First-principles data

LaYO3 (lanthanum yttrium oxide) (space group #156) (at 6 GPa) was studied in PBEsol (remark: doubtful), where its harmonic average of the effective mass of holes over crystal directions equals 1.111 m_e.